Formula; Symmetry; Case; Method; Isomer shift against InSb (Sb) [mm/s]; Quadrupole coupling (Sb) [mm/s]; Field gradient Vzz (Sb) [×10²¹ V/m²]; Field gradient's asymmetry (Sb)
BiNiSbO6; P42nm, no. 102; 121Sb Mössbauer spectrum; r2SCAN meta-GGA; 7.87; 2.31; -5.26; 0.23
Y6Ge2SbS3; C2/m; 121Sb Mössbauer spectrum; r2SCAN meta-GGA; 1.56; -1.10; 2.50; 0.61
Li4TlSbO6; C2, no. 5; 121Sb Mössbauer spectrum; r2SCAN meta-GGA; 7.61; 0.30; -0.70; 0.41
GaSb2O6; P42/mnm; 121Sb Mössbauer spectrum; r2SCAN meta-GGA; 2.56; 1.95; 4.45; 1